Computed values

Formula	Symmetry	Case	Functional	Volume in PBEsol [Å³ per atom]	Formation energy in PBEsol [eV per atom]
tetragonal Bi5O5Sc9	No. 85	compare: mixture	DFT (PBEsol)	19.12	-2.002